First-principles data

crystal; space group; system; method; work function [eV]
SrPdNiAl5(100) surface; #44; 10.1 Å thick; r2SCAN meta-GGA; 4.0